In3CrS6 (space group R3) was studied in r2SCAN meta-GGA, where its bulk over shear modulus equals 2.55, its longitudinal sound speed equals 5.31 km/s, its transverse sound speed equals 2.70 km/s, its mean sound speed equals 3.02 km/s, its Debye temperature equals 327 K and its minimum lattice thermal conductivity equals 0.79 W/(m K). Within r²SCAN+rVV10, ZnInAlSe4 (space group I-4) is found to have a bulk over shear modulus of 1.85, a longitudinal sound speed of 3.89 km/s, a transverse sound speed of 2.18 km/s, a mean sound speed of 2.43 km/s, a Debye temperature of 247 K and a minimum lattice thermal conductivity of 0.54 W/(m K). Within r2SCAN meta-GGA, Ca4CuP3 (space group P63/mmc) is found to have a bulk over shear modulus of 1.75, a longitudinal sound speed of 5.70 km/s, a transverse sound speed of 3.25 km/s, a mean sound speed of 3.61 km/s, a Debye temperature of 376 K and a minimum lattice thermal conductivity of 0.83 W/(m K). In2WO6 (space group Pnnm) was studied in r2SCAN meta-GGA, where its bulk over shear modulus equals 2.54, its longitudinal sound speed equals 5.12 km/s, its transverse sound speed equals 2.60 km/s, its mean sound speed equals 2.92 km/s, its Debye temperature equals 366 K and its minimum lattice thermal conductivity equals 1.0 W/(m K). C14H10F2N2 (space group P21/c) was studied in r²SCAN+rVV10, where its bulk over shear modulus equals 2.34, its longitudinal sound speed equals 3.71 km/s, its transverse sound speed equals 1.94 km/s, its mean sound speed equals 2.17 km/s, its Debye temperature equals 304 K and its minimum lattice thermal conductivity equals 0.94 W/(m K). Sr7Ru4O19 (space group C2/m) was studied in r2SCAN meta-GGA, where its bulk over shear modulus equals 2.06, its longitudinal sound speed equals 5.59 km/s, its transverse sound speed equals 3.04 km/s, its mean sound speed equals 3.39 km/s, its Debye temperature equals 431 K and its minimum lattice thermal conductivity equals 1.2 W/(m K). Within r2SCAN meta-GGA, CaNiGe3 (space group I4mm) (remark: metallic, and in good metals electrons carry most of the heat) is found to have a bulk over shear modulus of 2.24, a longitudinal sound speed of 4.91 km/s, a transverse sound speed of 2.60 km/s, a mean sound speed of 2.91 km/s, a Debye temperature of 330 K and a minimum lattice thermal conductivity of 0.82 W/(m K). AgMgCrF6 (space group P-31c) was studied in r²SCAN+U, where its bulk over shear modulus equals 3.02, its longitudinal sound speed equals 4.49 km/s, its transverse sound speed equals 2.15 km/s, its mean sound speed equals 2.42 km/s, its Debye temperature equals 303 K and its minimum lattice thermal conductivity equals 0.86 W/(m K).